DFT results

* Pd<sub>4</sub>Zr<sub>3</sub>P<sub>4</sub> [Pm]: r²SCAN cell volume V 185.8 Å³, number of formula units Z 1, volume per atom 16.89 Å³
* NaAlTe2 [R-3m]: GGA-PBEsol cell volume V (hexagonal axes, 12 atoms) 319.3 Å³, volume per atom 26.61 Å³
* SnGe<sub>3</sub>O<sub>4</sub> [P1]: DFT-LDA cell volume V 123.0 Å³, number of atoms in the cell 8, volume per atom 15.37 Å³
* MoScC<sub>2</sub> [P-6m2]: r²SCAN cell volume V (Z = 2) 91.04 Å³
* Nb<sub>2</sub>Ti [Cmcm]: GGA-PBEsol cell volume V (Z = 4) 205.2 Å³
* V<sub>4</sub>Mg<sub>2</sub>O<sub>9</sub> [C2/c]: r²SCAN cell volume V 592.2 Å³, number of atoms in the cell 60
* Ga<sub>2</sub>CuPd<sub>4</sub>Sc [P4/mmm]: OFR2 cell volume V 116.5 Å³, number of formula units Z 1, volume per atom 14.56 Å³
* CaPdGa [P21/c]: PET-OMat-S (machine-learned potential) cell volume V 255.1 Å³, number of atoms in the cell 12, volume per atom 21.25 Å³